First-principles data

r2SCAN meta-GGA gives the (01-12) surface of magnesium hexafluorogermanate (No. 148) (top layer F, then 2 F) a specific surface energy of 0.5 J/m^2. r2SCAN meta-GGA gives the (0 1 0) surface of Ga3 Ge1 Sr2 (No. 69) a specific surface energy of 1.1 J/m^2.